First-principles data

| crystal | symmetry | method | remark | result |
|---|---|---|---|---|
| Sr2Cu2ZrS5 | C2/m | r2SCAN with spin–orbit coupling | The undoped crystal's own electrons and holes change the coefficient by 10 μV/K or more up to 10¹⁸ per cm³ at 300 K, up to 10¹⁹ at 600 K and up to 10²⁰ at 900 K, and the second set's often at heavier doping and lower temperature too. Those values, of which some even have their sign reversed, hang on the gap, and on giving electrons and holes the same relaxation time. r2SCAN usually makes a gap too narrow. HSE06 gives these bands a gap of 0.91 eV | undoped Seebeck coefficient (third, 300 K) 219 μV/K; undoped Seebeck coefficient (third, 600 K) 164 μV/K; undoped Seebeck coefficient (third, 900 K) 133 μV/K |
| ordered BaTe0.2S0.8 | C2/m | r2SCAN with spin–orbit coupling | - | undoped Seebeck coefficient (best conducting, 900 K) -212 μV/K; undoped Seebeck coefficient (second, 900 K) -1083 μV/K; undoped Seebeck coefficient (third, 900 K) -1155 μV/K |